Computed values

crystal; symmetry; theory; remark; result
BiFe2O6Ru; R3, no. 146; PBE; -; "unit cell volume (hexagonal axes) 355.7 Å³; number of atoms in the cell 30"
CsF6HgK; P3m1, no. 156; PBEsol; doubtful: two programs disagree under PBEsol; "volume of the conventional unit cell 160.8 Å³; number of atoms in the cell 9"
ScRu3Ge; P2/m; r2SCAN; -; "cell volume 303.8 Å³; number of formula units Z 4"
Sr4In2Ag6Sn3Ge5; Fmm2; PET-MAD-S 1.6 (machine-learned potential); -; "volume of the conventional unit cell 1903 Å³; number of formula units Z 4"
AsS3Sb3; P21/m, no. 11; PET-MAD-S 1.6 (machine-learned potential); -; "volume of the unit cell 381.3 Å³; number of formula units Z 2"
CuGePSe; R3m, no. 160; r2SCAN; -; "conventional cell volume (hexagonal axes) 244.1 Å³; number of formula units Z 3"
cadmium pyroarsenate; Fd-3m, no. 227; MACE-MPA-0 (machine-learned potential); -; "unit cell volume (Z = 8) 986.9 Å³; volume per atom 11.22 Å³"
B2 PdAl; Pm-3m; MEAM (force field); -; "unit-cell volume (Z = 1) 26.47 Å³; volume per atom 13.23 Å³"
silver copper sulfide; Cmcm, no. 63; LDA; -; "unit-cell volume 203.6 Å³; number of formula units Z 4"
Co3O3S2Sr2; Pbam, no. 55; PBEsol; not the ground state; unit cell volume (Z = 2) 269.9 Å³
AsLiSn; R-3m, no. 166; GAM; doubtful: it relaxed to a cell whose proportions differ from the given one's by over 8%; "volume of the unit cell (hexagonal axes) 464.0 Å³; number of atoms in the cell 18; volume per atom 25.78 Å³"
Cu3S5SeY3; P31m, no. 157; PBEsol; -; unit cell volume (12 atoms) 239.7 Å³
C2HfN2W2Zr; C2/m, no. 12; HSE06; -; "unit cell volume 357.8 Å³; number of formula units Z 4"
AsCeCsO5; C2/c, no. 15; r2SCAN; -; "cell volume 575.4 Å³; number of atoms in the cell 32"
Ga2Se5; C2/m, no. 12; r2SCAN+rVV10; -; "cell volume V 357.1 Å³; number of formula units Z 2"
CdClSbSe2; C2/m, no. 12; r2SCAN; -; cell volume (Z = 4) 542.0 Å³